Simulation summary

## InTiTe2 (P-3m1)
r2SCAN+rVV10 results
unit cell volume (4 atoms): 111.3 Å³
volume per atom: 27.82 Å³

## Ag4SiGeTe6 (Cm)
SevenNet-0 (machine-learned potential) results
unit cell volume (24 atoms): 763.6 Å³

## NaFeO3 (R-3)
LDA results
unit cell volume (hexagonal axes): 313.0 Å³
number of atoms in the cell: 30

## NiRh5 (P-6m2)
GGA-PBEsol results
unit cell volume (6 atoms): 78.71 Å³
volume per atom: 13.12 Å³

## palladium sulfide (P42/mmc)
GGA-PBE results
unit cell volume: 77.03 Å³
number of formula units Z: 2

## K12BaY13BiS25 (P1)
r²SCAN results
unit cell volume (Z = 1): 1368 Å³
volume per atom: 26.31 Å³

## HfZr2N3 (P-3m1)
GGA-PBEsol results
unit cell volume (Z = 1): 69.89 Å³

## Ge6Si3C (I-4m2)
r²SCAN results
unit cell volume: 392.1 Å³
number of formula units Z: 2

## BaYAg2 (P4/mmm)
SevenNet-l3i5 (machine-learned potential) results
unit cell volume: 118.3 Å³
number of atoms in the cell: 4

## V2O3(SeO4)2 (C2/c)
HSE06 results
unit cell volume: 821.4 Å³
number of atoms in the cell: 60
volume per atom: 13.69 Å³

## MgSnO2 (P3m1)
LDA results
unit cell volume (Z = 1): 59.64 Å³

## titanium tin carbide (P-6m2)
r²SCAN results
unit cell volume (8 atoms): 119.2 Å³
volume per atom: 14.90 Å³